r2SCAN run on Fe3Pd12Ga (P4/mmm) finished: bulk modulus B = 184 GPa
r2SCAN+rVV10 with HSE06 band edges run on R-3m CuAlO2(01-12) on Pm-3m SrTiO3(110) finished: hole barrier from CuAlO2 into SrTiO3 = 1.97 eV, electron barrier from SrTiO3 into CuAlO2 = 2.13 eV
MACE-MPA-0 (machine-learned potential) run on BaMn2Bi2 (I4/mmm) finished: frequency of the lowest Γ-point optical mode (negative values denote imaginary frequencies) = 39.17 cm^-1
MACE-MPA-0 (machine-learned potential) run on In4SnO8 (C2/m), -0.8% uniaxial deformation along [001] finished: energy relative to the unstrained structure = 0.351 meV per atom, σ (uniaxial, tension positive) = -0.915 GPa
r2SCAN run on MgIr4Al3 (P4/mmm) finished: bare Drude plasma energy = 6.02 eV, lowest principal unscreened plasma frequency = 5.94 eV, energy of the lowest plasmon mode = 19.96 eV, solar energy absorption of an opaque layer = 45 %, visible light transmission (VLT) through a 10 nm film = 31 %, hyperbolic window width = 0.00 eV
r2SCAN run on LiTaO3 (Cmcm) finished: principal EFG component Vzz at the Ta site = 5.07 ×10²¹ V/m², tantalum electric field gradient (EFG) asymmetry parameter = 0.80, Ta NQCC (absolute value) = 389 MHz, highest zero-field quadrupole resonance frequency of the Ta nuclei = 77.6 MHz
r2SCAN with HSE06 band edges run on PrBO3 (Pnma), interstitial H (remark: 4f levels left out) finished: E(+/−) - E_VBM = 3.92 eV, E_CBM - E(+/−) = 2.42 eV
r2SCAN run on WCoPt (Imm2) finished: principal EFG component Vzz at the W site = -5.68 ×10²¹ V/m², principal EFG component Vzz at the Co site = -6.59 ×10²¹ V/m², cobalt electric field gradient (EFG) asymmetry parameter = 0.06, Co NQCC (absolute value) = 67.0 MHz, highest zero-field quadrupole resonance frequency of the Co nuclei = 14.3 MHz
r2SCAN+rVV10 and r2SCAN run on AgCuInGaTe4 (I-4) finished: electron Fröhlich parameter αe = 0.098, polaronic binding energy of a conduction electron = 2.1 meV, conduction-band polaron mass = 0.066 mₑ, hole–LO-phonon Fröhlich coupling αh = 0.201, hole polaron binding energy = 4.4 meV, average longitudinal optical (LO) phonon energy = 22 meV
r2SCAN run on Au2Ni4In2BC (I4/mmm) finished: frequency of the lowest Γ-point optical mode (negative values denote imaginary frequencies) = -60.23 cm^-1
r2SCAN + SOC run on SnGe(PO4)2 (C2/m), holes finished: Seebeck coefficient (1e+18 cm⁻³ doping, 300 K) = 704 μV/K, Seebeck coefficient (1e+19 cm⁻³ doping, 300 K) = 506 μV/K, Seebeck coefficient (1e+20 cm⁻³ doping, 300 K) = 309 μV/K, Seebeck coefficient (1e+21 cm⁻³ doping, 300 K) = 128 μV/K
r2SCAN run on Cs3Sb2(NO3)3F6 (C2/c) finished: bulk modulus B = 15 GPa